{"formula": "tetragonal manganese silicide Mn3Si", "sg": "I4/mmm, tetragonal", "xc": "r2SCAN with spin–orbit coupling", "magnetic anisotropy constant [MJ/m³]": 1.48, "magnetic anisotropy energy [meV per magnetic atom]": 0.15, "magnetic hardness parameter": 5.22, "bound on the energy product [kJ/m³]": 14, "spin magnetisation [T]": 0.26}